Ti2NbTe6 in C2/m by hybrid DFT (HSE06) -> largest sphere-integrated Nb moment magnitude 0.51 μ_B, largest sphere-integrated Ti moment magnitude 0.14 μ_B
CoAgF5 in C2/c by hybrid DFT (HSE06) -> largest sphere-integrated Co moment magnitude 3.15 μ_B, largest sphere-integrated Ag moment magnitude 0.62 μ_B
Cr3O4 in I41/amd by hybrid DFT (HSE06) -> largest sphere-integrated Cr moment magnitude 3.05 μ_B
V11NiO18 in P1 by hybrid DFT (HSE06) -> largest sphere-integrated Ni moment magnitude 1.66 μ_B, largest sphere-integrated V moment magnitude 1.54 μ_B
MoTl2Cl2F4 in C2/m by hybrid DFT (HSE06) -> largest sphere-integrated Mo moment magnitude 1.05 μ_B
Al3CrO6 in R3 by hybrid DFT (HSE06) -> largest sphere-integrated Cr moment magnitude 2.44 μ_B
Cu2Na3O4 in P21/c by hybrid DFT (HSE06) -> largest sphere-integrated Cu moment magnitude 0.69 μ_B
PtCd2Na3O6 in C2/m by hybrid DFT (HSE06) -> largest sphere-integrated Pt moment magnitude 0.38 μ_B, largest sphere-integrated O moment magnitude 0.13 μ_B